Calculated properties

Within r2SCAN meta-GGA, Al₂CaSe₄ (I422) is found to have a unit cell volume of 355.3 Å³, a number of atoms in the cell of 14 and a volume per atom of 25.38 Å³.

Within r2SCAN meta-GGA, ScTh2SiN5 (Imma) is found to have a unit cell volume (Z = 4) of 483.1 Å³ and a volume per atom of 13.42 Å³.

Within r2SCAN meta-GGA, strontium metaniobate (SrNb₂O₆) (C2/m) is found to have a unit cell volume (18 atoms) of 265.0 Å³.

Sc₃SeS₂ (Immm) was studied in GGA-PBEsol, where its unit cell volume equals 214.9 Å³ and its number of atoms in the cell equals 12.

AgRbSiH₆ (P312) was studied in GGA-PBEsol, where its unit cell volume (9 atoms) equals 121.5 Å³.

Pt₄Cs₂Ge₃Si (P4̄m2) was studied in r2SCAN meta-GGA, where its unit cell volume equals 262.0 Å³ and its number of formula units Z equals 1.

Within r2SCAN meta-GGA, SnTiCa₂Ge₂O₁₀ (P1̄) is found to have a unit cell volume (16 atoms) of 198.7 Å³.

ZrGeTe₄ (Cmc2₁) was studied in SCAN, where its unit cell volume (Z = 4) equals 735.8 Å³.